DFT results

Q: What does r²SCAN give for ordered ZrSi0.5Ge0.5O4 in Pmma, No. 51?
A: The hole effective mass (harmonic mean over directions) is 1.848 m0.